DFT results

* K4PbF6 [R-3c], holes: r2SCAN with spin–orbit coupling (remark: The holes are so heavy that they may hop rather than move in bands, which the calculation assumes) highest power factor over relaxation time (300 K) 8.7 ×10¹⁰ W/(m K² s), highest power factor over relaxation time (600 K) 9.1 ×10¹⁰ W/(m K² s), highest power factor over relaxation time (900 K) 7.7 ×10¹⁰ W/(m K² s)
* KYGeS4 [P21], holes: HSE06 with spin–orbit coupling highest power factor over relaxation time (300 K) 10 ×10¹⁰ W/(m K² s), highest power factor over relaxation time (600 K) 19 ×10¹⁰ W/(m K² s), highest power factor over relaxation time (900 K) 25 ×10¹⁰ W/(m K² s)
* orthorhombic CaGe3S4 [No. 63], holes: HSE06 with spin–orbit coupling highest power factor over relaxation time (with a coefficient of at least 100 microvolt per K, 600 K) 6.1 ×10¹⁰ W/(m K² s), highest power factor over relaxation time (with a coefficient of at least 100 microvolt per K, 900 K) 13 ×10¹⁰ W/(m K² s)
* triclinic S4I2O15 [No. 1], conduction electrons: r2SCAN with spin–orbit coupling highest power factor over relaxation time (300 K) 21 ×10¹⁰ W/(m K² s), highest power factor over relaxation time (600 K) 28 ×10¹⁰ W/(m K² s), highest power factor over relaxation time (900 K) 32 ×10¹⁰ W/(m K² s)
* monoclinic SrBiF5 [No. 15], holes: HSE06 with spin–orbit coupling highest power factor over relaxation time (300 K) 7.7 ×10¹⁰ W/(m K² s), highest power factor over relaxation time (600 K) 14 ×10¹⁰ W/(m K² s), highest power factor over relaxation time (900 K) 18 ×10¹⁰ W/(m K² s)
* monoclinic TlIn3S5 [No. 12], holes: HSE06 with spin–orbit coupling highest power factor over relaxation time (300 K) 9.9 ×10¹⁰ W/(m K² s)
* monoclinic Cu2CdGeTe2Se2 [No. 5], holes: r2SCAN with spin–orbit coupling (remark: The undoped crystal's own electrons and holes change the coefficient by 10 μV/K or more up to 10¹⁸ per cm³ at 300 K, up to 10¹⁹ at 600 K and up to 10²⁰ at 900 K, and the second set's often at heavier doping and lower temperature too. Those values, of which some even have their sign reversed, hang on the gap, and on giving electrons and holes the same relaxation time. r2SCAN usually makes a gap too narrow. HSE06 gives these bands a gap of 0.69 eV) highest power factor over relaxation time (with a coefficient of at least 100 microvolt per K, 300 K) 5.2 ×10¹⁰ W/(m K² s), highest power factor over relaxation time (with a coefficient of at least 100 microvolt per K, 600 K) 27 ×10¹⁰ W/(m K² s)
* tetragonal BaLa2PtO5 [No. 127], conduction electrons: HSE06 with spin–orbit coupling highest power factor over relaxation time (300 K) 6.6 ×10¹⁰ W/(m K² s), highest power factor over relaxation time (600 K) 18 ×10¹⁰ W/(m K² s), highest power factor over relaxation time (900 K) 30 ×10¹⁰ W/(m K² s)
* P2S7 [P-1], electrons: HSE06 with spin–orbit coupling highest power factor over relaxation time (300 K) 6.0 ×10¹⁰ W/(m K² s), highest power factor over relaxation time (600 K) 13 ×10¹⁰ W/(m K² s), highest power factor over relaxation time (900 K) 20 ×10¹⁰ W/(m K² s)
* Mg3Sn(CO3)4 [R32], electrons: r2SCAN with spin–orbit coupling highest power factor over relaxation time (300 K) 6.3 ×10¹⁰ W/(m K² s), highest power factor over relaxation time (600 K) 14 ×10¹⁰ W/(m K² s), highest power factor over relaxation time (900 K) 18 ×10¹⁰ W/(m K² s)
* monoclinic PrP5 [No. 11], conduction electrons: HSE06 highest power factor over relaxation time (with a coefficient of at least 100 microvolt per K, 600 K) 9.4 ×10¹⁰ W/(m K² s)
* MgHgSe2 [Pmn21], electrons: r2SCAN with spin–orbit coupling highest power factor over relaxation time (300 K) 1.4 ×10¹⁰ W/(m K² s), highest power factor over relaxation time (600 K) 3.8 ×10¹⁰ W/(m K² s), highest power factor over relaxation time (900 K) 6.8 ×10¹⁰ W/(m K² s)
* orthorhombic ScNbIr2Sb2 [No. 31], holes: HSE06 with spin–orbit coupling highest power factor over relaxation time (300 K) 6.3 ×10¹⁰ W/(m K² s), highest power factor over relaxation time (600 K) 12 ×10¹⁰ W/(m K² s), highest power factor over relaxation time (900 K) 17 ×10¹⁰ W/(m K² s)
* orthorhombic BeSiN2, conduction electrons: HSE06 with spin–orbit coupling highest power factor over relaxation time (300 K) 9.8 ×10¹⁰ W/(m K² s), highest power factor over relaxation time (600 K) 35 ×10¹⁰ W/(m K² s), highest power factor over relaxation time (900 K) 67 ×10¹⁰ W/(m K² s)
* Ag2SnTe2S [Cmc21], holes: r2SCAN with spin–orbit coupling (remark: The undoped crystal's own electrons and holes change the coefficient by 10 μV/K or more up to 10¹⁹ per cm³ at 300 K, up to 10²⁰ at 600 K and up to 10²⁰ at 900 K, and the second set's often at heavier doping and lower temperature too. Those values, of which some even have their sign reversed, hang on the gap, and on giving electrons and holes the same relaxation time. r2SCAN usually makes a gap too narrow. HSE06 gives these bands a gap of 0.52 eV) highest power factor over relaxation time (300 K) 9.4 ×10¹⁰ W/(m K² s), highest power factor over relaxation time (600 K) 19 ×10¹⁰ W/(m K² s), highest power factor over relaxation time (900 K) 26 ×10¹⁰ W/(m K² s)
* m-MgB12C2, holes: HSE06 with spin–orbit coupling highest power factor over relaxation time (300 K) 19 ×10¹⁰ W/(m K² s), highest power factor over relaxation time (600 K) 51 ×10¹⁰ W/(m K² s), highest power factor over relaxation time (900 K) 72 ×10¹⁰ W/(m K² s)
* orthorhombic MgZn2O3 [No. 71], conduction electrons: HSE06 with spin–orbit coupling highest power factor over relaxation time (300 K) 2.2 ×10¹⁰ W/(m K² s), highest power factor over relaxation time (600 K) 6.0 ×10¹⁰ W/(m K² s), highest power factor over relaxation time (900 K) 11 ×10¹⁰ W/(m K² s)
* orthorhombic BeGeAsP [No. 24], conduction electrons: HSE06 with spin–orbit coupling highest power factor over relaxation time (300 K) 7.6 ×10¹⁰ W/(m K² s), highest power factor over relaxation time (600 K) 28 ×10¹⁰ W/(m K² s), highest power factor over relaxation time (900 K) 62 ×10¹⁰ W/(m K² s)
* triclinic Bi4Ta2O11 [No. 2], holes: r2SCAN with spin–orbit coupling (remark: The holes are so heavy that they may hop rather than move in bands, which the calculation assumes) highest power factor over relaxation time (300 K) 7.7 ×10¹⁰ W/(m K² s), highest power factor over relaxation time (600 K) 10 ×10¹⁰ W/(m K² s), highest power factor over relaxation time (900 K) 11 ×10¹⁰ W/(m K² s)
* orthorhombic Al2Mo3O12 [No. 60], holes: r2SCAN with spin–orbit coupling highest power factor over relaxation time (300 K) 6.2 ×10¹⁰ W/(m K² s)
* tetragonal Hf2ZrGeO8 [No. 121], conduction electrons: r2SCAN with spin–orbit coupling highest power factor over relaxation time (300 K) 13 ×10¹⁰ W/(m K² s), highest power factor over relaxation time (600 K) 13 ×10¹⁰ W/(m K² s), highest power factor over relaxation time (900 K) 12 ×10¹⁰ W/(m K² s)
* orthorhombic AgHg2BS4 [No. 31], conduction electrons: r2SCAN with spin–orbit coupling highest power factor over relaxation time (300 K) 1.5 ×10¹⁰ W/(m K² s), highest power factor over relaxation time (600 K) 4.1 ×10¹⁰ W/(m K² s), highest power factor over relaxation time (900 K) 7.3 ×10¹⁰ W/(m K² s)
* Ag2CuAsO4 [P1], holes: r2SCAN with spin–orbit coupling (remark: The undoped crystal's own electrons and holes change the coefficient by 10 μV/K or more up to 10¹⁸ per cm³ at 300 K, up to 10²⁰ at 600 K and up to 10²¹ at 900 K, and the second set's often at heavier doping and lower temperature too. Those values, of which some even have their sign reversed, hang on the gap, and on giving electrons and holes the same relaxation time. r2SCAN usually makes a gap too narrow. HSE06 gives these bands a gap of 1.07 eV) highest power factor over relaxation time (300 K) 11 ×10¹⁰ W/(m K² s), highest power factor over relaxation time (600 K) 21 ×10¹⁰ W/(m K² s), highest power factor over relaxation time (900 K) 20 ×10¹⁰ W/(m K² s)
* HfP2S6 [Fdd2], electrons: r2SCAN with spin–orbit coupling highest power factor over relaxation time (300 K) 9.2 ×10¹⁰ W/(m K² s), highest power factor over relaxation time (600 K) 12 ×10¹⁰ W/(m K² s), highest power factor over relaxation time (900 K) 12 ×10¹⁰ W/(m K² s)
* orthorhombic Rb2CuCl3 [No. 62], holes: r2SCAN with spin–orbit coupling (remark: The holes are so heavy that they may hop rather than move in bands, which the calculation assumes) highest power factor over relaxation time (300 K) 9.8 ×10¹⁰ W/(m K² s), highest power factor over relaxation time (600 K) 14 ×10¹⁰ W/(m K² s), highest power factor over relaxation time (900 K) 15 ×10¹⁰ W/(m K² s)
* monoclinic Zn3Te2Se [No. 9], holes: r2SCAN with spin–orbit coupling highest power factor over relaxation time (300 K) 5.9 ×10¹⁰ W/(m K² s), highest power factor over relaxation time (600 K) 17 ×10¹⁰ W/(m K² s), highest power factor over relaxation time (900 K) 31 ×10¹⁰ W/(m K² s)
* orthorhombic PdS2, conduction electrons: r2SCAN with spin–orbit coupling (remark: The undoped crystal's own electrons and holes change the coefficient by 10 μV/K or more up to 10¹⁹ per cm³ at 300 K, up to 10²⁰ at 600 K and up to 10²⁰ at 900 K, and the second set's often at heavier doping and lower temperature too. Those values hang on the gap, and on giving electrons and holes the same relaxation time. r2SCAN usually makes a gap too narrow. HSE06 gives these bands a gap of 0.86 eV) highest power factor over relaxation time (with a coefficient of at least 100 microvolt per K, 300 K) 15 ×10¹⁰ W/(m K² s)
* monoclinic Y4SnTe4 [No. 12], conduction electrons: r2SCAN with spin–orbit coupling (remark: The undoped crystal's own electrons and holes change the coefficient by 10 μV/K or more up to 10²⁰ per cm³ at 300 K, up to 10²⁰ at 600 K and up to 10²⁰ at 900 K, and the second set's often at heavier doping and lower temperature too. Those values hang on the overlap, and on giving electrons and holes the same relaxation time. r2SCAN can close a real gap. HSE06 gives these bands no gap) highest power factor over relaxation time (300 K) 4.5 ×10¹⁰ W/(m K² s), highest power factor over relaxation time (600 K) 16 ×10¹⁰ W/(m K² s), highest power factor over relaxation time (900 K) 29 ×10¹⁰ W/(m K² s)
* orthorhombic Ba3SiS5 [No. 62], conduction electrons: HSE06 with spin–orbit coupling highest power factor over relaxation time (300 K) 8.4 ×10¹⁰ W/(m K² s), highest power factor over relaxation time (600 K) 18 ×10¹⁰ W/(m K² s), highest power factor over relaxation time (900 K) 22 ×10¹⁰ W/(m K² s)
* hexagonal NH4In(HPO3)2 [No. 186], conduction electrons: HSE06 with spin–orbit coupling highest power factor over relaxation time (with a coefficient of at least 100 microvolt per K, 300 K) 4.3 ×10¹⁰ W/(m K² s)
* HoNbO4 [C2/c], holes: r2SCAN with spin–orbit coupling highest power factor over relaxation time (300 K) 10 ×10¹⁰ W/(m K² s), highest power factor over relaxation time (600 K) 25 ×10¹⁰ W/(m K² s), highest power factor over relaxation time (900 K) 32 ×10¹⁰ W/(m K² s)
* hexagonal LaSiO3F [No. 190], holes: r2SCAN with spin–orbit coupling highest power factor over relaxation time (300 K) 14 ×10¹⁰ W/(m K² s), highest power factor over relaxation time (600 K) 27 ×10¹⁰ W/(m K² s), highest power factor over relaxation time (900 K) 28 ×10¹⁰ W/(m K² s)